Computed values

Calculations on trigonal MnCu3Al6 in P3m1 with HSE06 (remark: another spin order may be lower) yield a magnetic moment per formula unit of 2.42 μB.
With r2SCAN, we obtain for Chevrel-phase lead molybdenum sulfide (remark: the magnetic order is undecided) a magnetic moment per formula unit of 1.49 μB.
With PBE, we obtain for hexagonal Zr2ZnB2 in P-6m2 a magnetic moment per formula unit of 0.00 μB.
Calculations on hexagonal Th5Sn3O in P6_3/mcm with r2SCAN yield a magnetic moment per formula unit of 0.00 μB.
With LDA, we obtain for tetragonal CrMn2Ni5 in I4/mmm (remark: doubtful; another spin order may be lower) a magnetic moment per formula unit of 4.62 μB.
With r2SCAN, we obtain for beta-silver iodide in P6_3mc a magnetic moment per formula unit of 0.00 μB.
With r2SCAN, we obtain for monoclinic NaCaYMoO6 in P2_1 a magnetic moment per formula unit of 0.00 μB.
Calculations on η-Hf3N2 in R-3m with r²SCAN+rVV10 yield a magnetic moment per formula unit of 0.00 μB.
With PBE+U, we obtain for Cr2O3 in R-3c a magnetic moment per formula unit of 0.00 μB.
With r2SCAN, we obtain for half-Heusler LiCdAs in F-43m a magnetic moment per formula unit of 0.00 μB.
Calculations on orthorhombic Th5Pt2In4 in Pbam with PBEsol yield a magnetic moment per formula unit of 0.00 μB.
Calculations on hexagonal V7W3Si6 in P-62m with LDA yield a magnetic moment per formula unit of 0.00 μB.